Calculated properties

Calculations on tetragonal AuAlGeSe4 (I-4) with DFT (PBEsol) yield an electron effective mass m* of 0.11 m₀.
Calculations on Si2C3 (C2/m) with MS0 yield an electron effective mass m* of 0.60 m₀.
Calculations on monoclinic Mn4FeO8 (C2/m) with r²SCAN+U yield an electron effective mass m* of 0.93 m₀.
Calculations on cubic Rb2LiScCl6 (Fm-3m) with r²SCAN+rVV10 yield an electron effective mass m* of 3.40 m₀.
With r2SCAN meta-GGA, we obtain for monoclinic BaYBS4 (P21/m) an electron effective mass m* of 0.82 m₀.
With r²SCAN+rVV10, we obtain for tetragonal Na4HfTe4 (I-42m) an electron effective mass m* of 0.88 m₀.
With mTASK, we obtain for rhombohedral ordered Sc2Se1.5Te1.5 (R-3m) an electron effective mass m* of 0.67 m₀.
With r2SCAN meta-GGA, we obtain for LiMnAs (P4/nmm) an electron effective mass m* of 0.75 m₀.
Calculations on trigonal Rb3BiPa2O9 (P-3m1) with r2SCAN meta-GGA yield an electron effective mass m* of 8.70 m₀.
With r2SCAN meta-GGA, we obtain for orthorhombic ScHfNO2 (I212121) (under biaxial strain of +2% in the (001) plane, other dimensions fixed) an electron effective mass m* of 0.71 m₀.
With GLLB-SC, we obtain for hexagonal Ga4SiC4 (P63mc) (under biaxial strain of +0.75% in the (0001) plane) an electron effective mass m* of 0.28 m₀.
With rev-vdW-DF2, we obtain for monoclinic ordered MoSe1.5Te0.5 (P2/m) an electron effective mass m* of 0.58 m₀.
With DFT (PBEsol), we obtain for Mg3ZnSe4 (Cm) an electron effective mass m* of 0.16 m₀.
With r²SCAN+rVV10, we obtain for tetragonal FrAuPo2 (P4/mbm) an electron effective mass m* of 0.51 m₀.
With r2SCAN meta-GGA, we obtain for orthorhombic Cs4F3Br (Pmmm) an electron effective mass m* of 0.43 m₀.
Calculations on cubic Ba2CaRhO6 (Fm-3m) with r2SCAN meta-GGA yield an electron effective mass m* of 1.00 m₀.
Calculations on tetragonal InAl2P2N (I-4m2) with mTASK yield an electron effective mass m* of 0.16 m₀.
Calculations on triclinic C10H18O3 (P-1) with r²SCAN+rVV10 yield an electron effective mass m* of 6.20 m₀.
Calculations on scheelite LiErF4 with r2SCAN meta-GGA yield an electron effective mass m* of 0.59 m₀.
Calculations on orthorhombic Sr3CdO4 (Cmmm) with r2SCAN meta-GGA yield an electron effective mass m* of 0.34 m₀.
Calculations on tetragonal BeMgSnSiP4 (I-4) with MGGAC yield an electron effective mass m* of 0.34 m₀.
With r2SCAN meta-GGA, we obtain for tetragonal calcium selenate (I41/a) an electron effective mass m* of 0.58 m₀.
With r²SCAN+rVV10, we obtain for monoclinic IrHCl4 (C2/c) an electron effective mass m* of 2.20 m₀.
Calculations on rhombohedral Na3Cd3ReO8 (R-3m) with r2SCAN meta-GGA yield an electron effective mass m* of 1.80 m₀.